LaPdGe2, (001) film, about 9 Å thick by r2SCAN-L => theoretical E_gap 0.00 eV
NbNi15Si4 (No. 123) by DFT-r2SCAN => average Bader volume per Nb atom 11.7 Å3, average Bader volume per Ni atom 10.6 Å3, average Bader volume per Si atom 11.0 Å3
GeTe2 (No. 122) by DFT-r2SCAN => density 5.04 g/cm3, decomposition energy (negative if stable) 8 meV per atom, atomization energy per atom 2.84 eV/atom
C10H4Cl4O2 (No. 88) by r2SCAN+rVV10 => H–O nearest-neighbor distance 0.99 Å, C–H nearest-neighbor distance 1.07 Å, smallest carbon–carbon separation d_min 1.20 Å, C–O nearest-neighbor distance 1.42 Å, C–Cl nearest-neighbor distance 1.71 Å